DFT results

At the r2SCAN level, SnSc2MgO6 (space group R3) shows an energy above the ground-state hull of 41 meV per atom, a cohesive energy of 6.05 eV per atom, a crystal density of 4.75 g/cm3 and a SOC-corrected formation energy of -3.045 eV per atom.

According to r2SCAN, RhMg2Te (space group Cmcm) has a real part of the dielectric constant at a wavelength of 633 nm of 5.2 and an imaginary relative permittivity (2nk) at 633 nm of 9.3.

According to r²SCAN+rVV10 and r²SCAN, SnHfS4 (space group P2/m) has an electron Fröhlich coupling constant of 1.23, an electron-polaron binding energy E_b of 38 meV, a conduction-band polaron mass of 0.52 mₑ, a hole Fröhlich parameter α_h of 2.23, an E_b (hole polaron) of 75 meV and an average energy of the polar longitudinal-optic modes of 32 meV.

At the r2SCAN level, V2ZrScAs2 (space group I4mm) shows a crystal density of 6.492 g/cm3, a ⟨d_NN⟩ of 2.644 angstrom, an a-axis lattice constant of 3.736 angstrom, a unit-cell edge length c of 14.21 angstrom and an average distance from the As site to its 9 nearest neighbors of 2.682 angstrom.